DFT results

MoSe₂ (space group P-6m2, #187); r²SCAN+rVV10 shifted to the HSE06 gap; calculated excess of the optical onset over the energy gap 0.10 eV; lowest photon energy with direct absorption coefficient α_dir ≥ 10 μm⁻¹ 1.95 eV; 589 nm absorption coefficient due to k-conserving transitions 13 per μm; ideal solar cell efficiency for a 0.5 μm thick absorber with direct absorption only 23.5 %
Ag₂K₂NpSe₄ (space group C2/m, #12); r²SCAN+rVV10 shifted to the HSE06 gap; calculated excess of the optical onset over the energy gap 0.30 eV; lowest photon energy with direct absorption coefficient α_dir ≥ 10 μm⁻¹ 2.33 eV; 589 nm absorption coefficient due to k-conserving transitions 4.6 per μm; ideal solar cell efficiency for a 0.5 μm thick absorber with direct absorption only 24.1 %
CaFe4(PO4)4 (space group P-1); r²SCAN+U shifted to the HSE06 gap; calculated excess of the optical onset over the energy gap 0.54 eV; lowest photon energy with direct absorption coefficient α_dir ≥ 10 μm⁻¹ 3.58 eV; 589 nm absorption coefficient due to k-conserving transitions 0.42 per μm; ideal solar cell efficiency for a 0.5 μm thick absorber with direct absorption only 9.7 %
BiCs₂Tl (space group P2₁/m, #11); r²SCAN shifted to the HSE06 gap with spin–orbit coupling; calculated excess of the optical onset over the energy gap 0.10 eV; lowest photon energy with direct absorption coefficient α_dir ≥ 10 μm⁻¹ 1.21 eV; 589 nm absorption coefficient due to k-conserving transitions 25 per μm; ideal solar cell efficiency for a 0.5 μm thick absorber with direct absorption only 12.1 %
Y2BiSbO8 (space group Cmmm); r²SCAN shifted to the HSE06 gap; calculated excess of the optical onset over the energy gap 0.71 eV; lowest photon energy with direct absorption coefficient α_dir ≥ 10 μm⁻¹ 3.51 eV; 589 nm absorption coefficient due to k-conserving transitions 0.023 per μm; ideal solar cell efficiency for a 0.5 μm thick absorber with direct absorption only 7.6 %
Mn₂O₈PaRb₃ (space group C2, #5); r²SCAN+U shifted to the HSE06 gap; calculated excess of the optical onset over the energy gap 0.12 eV; lowest photon energy with direct absorption coefficient α_dir ≥ 10 μm⁻¹ 2.50 eV; 589 nm absorption coefficient due to k-conserving transitions 0.00 per μm; ideal solar cell efficiency for a 0.5 μm thick absorber with direct absorption only 13.8 %
BaLu₂Te₄ (space group Pnma, #62); r²SCAN+rVV10 shifted to the HSE06 gap; calculated excess of the optical onset over the energy gap 0.88 eV; lowest photon energy with direct absorption coefficient α_dir ≥ 10 μm⁻¹ 2.84 eV; 589 nm absorption coefficient due to k-conserving transitions 0.70 per μm; ideal solar cell efficiency for a 0.5 μm thick absorber with direct absorption only 12.2 %
IrLaO₆Sr₂ (space group C2/m, #12); r²SCAN shifted to the HSE06 gap; calculated excess of the optical onset over the energy gap 0.17 eV; lowest photon energy with direct absorption coefficient α_dir ≥ 10 μm⁻¹ 2.44 eV; 589 nm absorption coefficient due to k-conserving transitions 3.1 per μm; ideal solar cell efficiency for a 0.5 μm thick absorber with direct absorption only 23.5 %
HfS₄Zr (space group C2/m, #12); r²SCAN+rVV10 shifted to the HSE06 gap; calculated excess of the optical onset over the energy gap 0.93 eV; lowest photon energy with direct absorption coefficient α_dir ≥ 10 μm⁻¹ 2.72 eV; 589 nm absorption coefficient due to k-conserving transitions 0.31 per μm; ideal solar cell efficiency for a 0.5 μm thick absorber with direct absorption only 11.4 %
orthorhombic RuTe₂; r²SCAN shifted to the HSE06 gap; calculated excess of the optical onset over the energy gap 0.65 eV; lowest photon energy with direct absorption coefficient α_dir ≥ 10 μm⁻¹ 1.83 eV; 589 nm absorption coefficient due to k-conserving transitions 20 per μm; ideal solar cell efficiency for a 0.5 μm thick absorber with direct absorption only 15.4 %
AlGaTe₄Zn (space group I-4, #82); r²SCAN+rVV10 shifted to the HSE06 gap; calculated excess of the optical onset over the energy gap 0.67 eV; lowest photon energy with direct absorption coefficient α_dir ≥ 10 μm⁻¹ 2.82 eV; 589 nm absorption coefficient due to k-conserving transitions 0.00 per μm; ideal solar cell efficiency for a 0.5 μm thick absorber with direct absorption only 7.8 %
Ni₂Sn₂VY (space group Pmn2₁, #31); r²SCAN shifted to the HSE06 gap; calculated excess of the optical onset over the energy gap 0.37 eV; lowest photon energy with direct absorption coefficient α_dir ≥ 10 μm⁻¹ 1.11 eV; 589 nm absorption coefficient due to k-conserving transitions 62 per μm; ideal solar cell efficiency for a 0.5 μm thick absorber with direct absorption only 13.2 %
GaInIrO₆ (space group P-31c, #163); r²SCAN shifted to the HSE06 gap; calculated excess of the optical onset over the energy gap 0.10 eV; lowest photon energy with direct absorption coefficient α_dir ≥ 10 μm⁻¹ 1.86 eV; 589 nm absorption coefficient due to k-conserving transitions 22 per μm; ideal solar cell efficiency for a 0.5 μm thick absorber with direct absorption only 27.0 %
Ni5O8 (space group C2/m); r²SCAN+U shifted to the HSE06 gap; calculated excess of the optical onset over the energy gap 0.21 eV; lowest photon energy with direct absorption coefficient α_dir ≥ 10 μm⁻¹ 2.44 eV; 589 nm absorption coefficient due to k-conserving transitions 0.00 per μm; ideal solar cell efficiency for a 0.5 μm thick absorber with direct absorption only 14.0 %
Br₁₀Pr₆Ru (space group P-1, #2); r²SCAN+rVV10 shifted to the HSE06 gap (remark: 4f levels left out); calculated excess of the optical onset over the energy gap 0.07 eV; 589 nm absorption coefficient due to k-conserving transitions 11 per μm; ideal solar cell efficiency for a 0.5 μm thick absorber with direct absorption only 19.7 %
HfPr₂S₅ (space group Pnma, #62); r²SCAN shifted to the HSE06 gap (remark: 4f levels left out); calculated excess of the optical onset over the energy gap 0.70 eV; lowest photon energy with direct absorption coefficient α_dir ≥ 10 μm⁻¹ 3.22 eV; 589 nm absorption coefficient due to k-conserving transitions 0.092 per μm; ideal solar cell efficiency for a 0.5 μm thick absorber with direct absorption only 10.5 %